Simulation summary

Formula	Symmetry	System	Theory	Remark	Result	measured
Y4N2Te2S	C2/m	-	r2SCAN shifted to the HSE06 gap	-	nb(589 nm) 2.42; refractive index at 589 nm nearly normal to the ab plane 2.93; principal refractive index at 589 nm (6° from a) 3.11	-
C3H3KO3	#14	-	r2SCAN and r2SCAN+rVV10	-	high-frequency dielectric constant 2.21; ionic dielectric constant 1.52; refractive index n 1.49; birefringence δ 0.121; optical reflectivity at photon energies below Eg 0.038; optical polarizability 8.27 Å³ per formula unit	-
Zn2InTi3	#123	-	HISS	-	theoretical band gap 0.00 eV	-
W4Na2O13	#12	-	r²SCAN	-	energy spacing of the two uppermost valence bands 0.08 eV	-
rock-salt BaS	#225	-	diffusion Monte Carlo on cohesion (with LDA's fixed nodes)	-	diffusion Monte Carlo cohesive energy 4.89 eV atom⁻¹	cohesive energy 218 kcal/mol
VTi2Ba3O9	#12	-	r2SCAN+U	has imaginary modes	most negative phonon frequency -113 cm-1; frequency of the highest phonon mode 759 cm-1; highest LO phonon frequency at Γ 744 cm-1	-
GaCo4Y4	#12	-	r²SCAN	-	worst-axis resistivity scaling figure of merit ρ0 × λ 30.1 ×10⁻¹⁶ Ω m²; degree of transport spin polarisation 26 %	-
Mn4MgS8	#216	-	r²SCAN	-	NN Mn–S separation 2.37 Å; NN Mg–S separation 2.39 Å	-
Sr2FeAgO6	R-3	-	MS-PBEl	-	net magnetization 0.35 μB/atom	-
RbPuC2O6	#15	-	r2SCAN+U	-	Vzz at the Rb nucleus 1.62 ×10²¹ V/m²; EFG asymmetry (Rb) 0.44; size of the Rb NMR quadrupolar coupling CQ 5.23 MHz; highest NQR transition frequency for Rb 2.70 MHz; Vzz at the C nucleus 2.85 ×10²¹ V/m²; EFG asymmetry (C) 0.20	-
SrYCuTe2Se	Cmcm	holes	r2SCAN + spin-orbit coupling	The undoped crystal's own electrons and holes change the coefficient by 10 μV/K or more up to 10¹⁸ per cm³ at 900 K, and the second set's often at heavier doping and lower temperature too. Those values hang on the gap, and on giving electrons and holes the same relaxation time. r2SCAN usually makes a gap too narrow. HSE06 gives these bands a gap of 1.10 eV	Seebeck coefficient α for a doping density of 1e+18/cm³ at 900 K 341 μV/K; Seebeck coefficient α for a doping density of 1e+19/cm³ at 900 K 410 μV/K; Seebeck coefficient α for a doping density of 1e+20/cm³ at 900 K 230 μV/K; Seebeck coefficient α for a doping density of 1e+21/cm³ at 900 K 90 μV/K	-
Al6W2Nb	#21	-	PET-MAD-S 1.6 (machine-learned potential)	-	ΔEf -0.10 eV atom⁻¹	-